{"formula": "Ca2Au3Zn4Sn", "sg": "P-4m2", "xc": "DFT (r2SCAN)", "450 nm reflectance [%]": 66, "550 nm reflectance [%]": 71, "633 nm reflectance [%]": 66, "650 nm reflectance [%]": 65}
{"formula": "rhombohedral KPaS3", "sg": "R-3, #148", "xc": "r2SCAN + SOC", "band gap Eg including spin-orbit coupling (r2SCAN) [eV]": 1.92}